1. LuBS3 (R-3c): PBEsol density 4.588 g/cm³, mean distance to the nearest neighbour 1.984 Å, lattice constant a 6.065 Å, lattice constant c 19.22 Å, mean distance from the S site to its first shell of neighbours 1.813 Å
2. GeSi2C2Sn (Imm2, No. 44), +1.5% biaxial strain in the (010) plane: PBEsol (remark: doubtful) energy relative to the unstrained cell 5.120 meV/atom